Sr2TiNbO6 (P4/mmm) by MACE-MPA-0 (machine-learned potential) -> arithmetic mean of the Voigt and Reuss shear moduli 90.19 GPa, Young's modulus (Voigt–Reuss–Hill average) 230.5 GPa, elastic stiffness c11 331.1 GPa, elastic stiffness c12 92.76 GPa, elastic stiffness c13 97.53 GPa, elastic stiffness c33 318.7 GPa
L12 Pd3Sn (#221) by PET-OMAD-S (machine-learned potential) -> arithmetic mean of the Voigt and Reuss shear moduli 63.55 GPa, Young's modulus (Voigt–Reuss–Hill average) 169.4 GPa, elastic stiffness c11 235.3 GPa, elastic stiffness c12 136.1 GPa, elastic stiffness c44 75.03 GPa, isotropic Poisson ratio (VRH) 0.333